We ran r2SCAN+rVV10 with HSE06 band edges on O incorporated on the As sublattice in tetragonal CdIn₂GeAs₄ (No. 121) and found that its (+/0) level relative to the valence band maximum is 0.46 eV and its (+/0) level's depth below the conduction band minimum is 0.00 eV. When the (1 0 0) surface plane of orthorhombic NiAsS (No. 29) (8.4 Å thick layer) is calculated with r²SCAN, the mean NN distance is 2.286 angstrom, the film thickness (nucleus to nucleus) is 6.972 angstrom and the minimum interatomic distance is 2.273 angstrom.